SrMgSi [#62], Al_Mg defect, growth conditions most conducive to defect formation by r2SCAN with HSE06 band edges -> formation energy with Fermi level in mid gap 0.33 eV
CoPuF5 [#15] by r2SCAN+U -> magnetic moment 0.00 μB per atom
Ba3Rh4Ge16 [I4/mmm] by r2SCAN meta-GGA -> absorption of a small sphere in water (400 to 700 nm) 13 μm²/μm³, absorption of a small sphere in water (700 to 1350 nm) 5.8 μm²/μm³
Pnma BaCl2(001) on Pm-3m SrTiO3(100) by r2SCAN+rVV10 with HSE06 band edges -> valence offset (film less substrate) -0.37 eV, conduction offset (film less substrate) 2.55 eV